First-principles data

compound	symmetry	case	expt.	theory	result
AgLaNiSn2	P4/nmm	-	-	DFT (r2SCAN)	electric field gradient Vzz at La 4.86 ×10²¹ V/m²; quadrupole asymmetry parameter for lanthanum 0.00; magnitude of e²qQ/h at the La site 24.2 MHz; highest NQR transition frequency for La 5.19 MHz; electric field gradient Vzz at Ni -1.42 ×10²¹ V/m²; quadrupole asymmetry parameter for nickel 0.00
Al7Mg2	P-31m	-	-	DFT (r2SCAN)	unscreened plasma energy of the conduction electrons 9.77 eV; lowest-energy plasmon 14.80 eV; quasi-static Q_LSPR (−ε1/ε2) at 633 nm 1.8; solar energy absorption of an opaque layer 11 %; visible light transmission (VLT) through a 10 nm film 10 %; hyperbolic bandwidth 0.00 eV
BaGeInPd2	P4/nmm	-	-	DFT (r2SCAN)	V/N 22.6 Å3/atom
Mg3Rh2Cu	Cmmm	-	-	hybrid DFT (HSE06)	formation energy from the elements -0.53 eV atom⁻¹
Cs2Li2Se4Si	P-1	-	-	hybrid DFT (HSE06)	calculated energy gap 3.32 eV
In8La3Mg3	Immm	-	-	DFT (r2SCAN)	DOS at the Fermi level 0.37 per eV per atom
AlNTi2	P63/mmc	(11-20) plane strained biaxially by +1.5%	unstrained AlNTi2 (MAX phase, P63/mmc): band gap = 0 eV (a metal, no gap)	MS2	calculated energy gap 0.00 eV
GeMn2O12Ti3	Cmmm	-	-	derived from displacements and Berry phases for the dielectric response (r²SCAN+U)	lowest polar phonon frequency 155 1/cm
N3Sc2Y(100) slab	P21/m	slab thickness = 5.6 Å	-	HISS	calculated direct band gap 1.454 eV
AlCu2Pd	P4/mmm	-	-	DFT (PBEsol)	formation energy from the elements -0.42 eV atom⁻¹
Cs2NiTe2	Immm	-	-	r²SCAN+rVV10	energy above hull (E_hull) 59 meV per atom; E_coh per atom 3.12 eV atom⁻¹; volumetric mass density 5.33 g/cm³; formation enthalpy with spin-orbit coupling -0.819 eV atom⁻¹
As3Pd4Sr2	I-4m2	Pd-site In (InPd) (3-fold site), 1 of 20 replaced	-	HSE03	density of states within about 0.4 eV of the Fermi energy 0.278 states/eV per atom
Ca3P2	C2/m	absolute temperature 300 K	-	r²SCAN+rVV10	κph ∥ a 2.6 W/(m·K); κph ∥ b 3.0 W/(m·K); lattice thermal conductivity κl in the c direction 2.6 W/(m·K)
ordered Ga0.75Al0.25N	Pm	vacant Al site (VAl), in the growth regime where the defect forms most readily	-	r²SCAN with HSE06 band edges	formation energy with the Fermi level at midgap 7.08 eV
Br6In2Pa	P21/c	-	-	r²SCAN+rVV10	energy separation to the next valence band of the same spin 0.00 eV; absolute energy difference between the majority- and minority-spin VBMs 1.32 eV
Se4Tl2UY	P2/m	-	-	r²SCAN+rVV10	electric field gradient Vzz at Y 0.89 ×10²¹ V/m²; quadrupole asymmetry parameter for yttrium 0.20